Computed values

Compound	Space group	Method	Mean imaginary dielectric constant ε₂ due to interband transitions at wavelengths of 800 to 2500 nm
hexagonal Bi2IrHf6	P-62m	r²SCAN	31